Simulation summary

* GdNaCs2H2F4 (space group P-3m1): r²SCAN+U, at the ground state's structure estimated energy separation from the Ce³⁺ 5d state to the conduction band minimum 0.87 eV
* Al2CaS4 (space group Fddd): PBEsol, at the ground state's structure estimated energy separation from the Ce³⁺ 5d state to the conduction band minimum 1.47 eV